According to r2SCAN, monoclinic GaP3O9 (gallium metaphosphate) (space group Cc, no. 9) has a C11 of 147 GPa, a C12 of 48.0 GPa, a C13 of 23.9 GPa, a C22 of 158 GPa, a C23 of 42.2 GPa and a C33 of 112 GPa. According to r2SCAN+rVV10, monoclinic Y4AsPTe2 (space group P2/m, no. 10) has a C44 of 64.2 GPa, a C55 of 63.1 GPa, a C66 of 51.5 GPa, a C15 of -21.5 GPa, a C25 of 22.1 GPa and a C35 of 0.4 GPa. According to r2SCAN, Sr2La2MgRu3O12 (space group P1) has a C44 of 73.4 GPa, a C55 of 76.3 GPa, a C66 of 89.7 GPa, a C14 of -0.9 GPa, a C15 of 6.9 GPa and a C16 of 1.2 GPa. According to r2SCAN, qatranaite (CaZn2(OH)6·2H2O) has a C11 of 83.1 GPa, a C12 of 37.9 GPa, a C13 of 21.3 GPa, a C22 of 65.7 GPa, a C23 of 15.0 GPa and a C33 of 50.5 GPa.